When Cu₃In₂Al in P6/mmm, no. 191 is calculated with PBEsol, the resistivity at 300 K of a square wire 8 nm wide is 15.9 μΩ cm.

We ran PBEsol on Li₄Mg₂AlSi in P-4m2, no. 115 and found that its resistivity at 300 K of a square wire 8 nm wide is 26.6 μΩ cm and its product of density and phonon-limited resistivity at 300 K is 21.0 μΩ cm g/cm³.

When half-Heusler MgNiBi in F-43m is calculated with PBEsol, the resistivity at 300 K of a square wire 8 nm wide is 21.0 μΩ cm.

When RhSn in P213 is calculated with PBEsol, the resistivity at 300 K of a square wire 8 nm wide is 118.9 μΩ cm.

We ran PBEsol on Al in P-3m1 and found that its resistivity at 300 K of a square wire 8 nm wide is 8.5 μΩ cm.

We ran PBEsol on AcRu2Ge2 in I4/mmm and found that its resistivity at 300 K of a square wire 8 nm wide is 19.1 μΩ cm.

We ran PBEsol on SrGa₄ in I4/mmm, no. 139 and found that its resistivity at 300 K of a square wire 8 nm wide is 36.7 μΩ cm.

We ran PBEsol on CeOs2 in Fd-3m and found that its resistivity at 300 K of a square wire 8 nm wide is 133.3 μΩ cm.

When LiBaAuSbAs in P4/nmm is calculated with PBEsol, the resistivity at 300 K of a square wire 8 nm wide is 45.6 μΩ cm.

When AcNiSi₃ in I4mm, no. 107 is calculated with PBEsol, the resistivity at 300 K of a square wire 8 nm wide is 21.6 μΩ cm.